DFT results

[r2SCAN meta-GGA] HfAs2 (Pnma): elastic constant (C44) = 70.2 GPa, elastic constant (C55) = 83.3 GPa, elastic constant (C66) = 105 GPa
[r2SCAN meta-GGA] Ir₄CuB₃ (Pmmm): elastic constant (C44) = 69.2 GPa, elastic constant (C55) = 82.6 GPa, elastic constant (C66) = 108 GPa